compound	space group	case	functional	bandgap of the HSE06 calculation used as input to G0W0 [eV]
MgCu$_2$O$_4$	Fd$\bar{3}$m, No. 227	start: HSE06	DFT (HSE06)	2.07
trirutile WV$_2$O$_6$	-	-	DFT (HSE06)	2.22